{"compound": "chalcopyrite CuInS2", "space_group": "I-42d", "system": "interstitial H, in the growth that favours it most", "method": "r²SCAN with HSE06 band edges", "remark": "further charges may be stable", "formation energy with the Fermi level at midgap [eV]": 1.44}
{"compound": "ordered LiTa₀.₅Nb₀.₅O₃", "space_group": "R3", "system": "substitutional Ti impurity at the Ta site, at the defect's most favorable μ limit", "method": "r²SCAN with HSE06 band edges", "formation energy with the Fermi level at midgap [eV]": 0.41}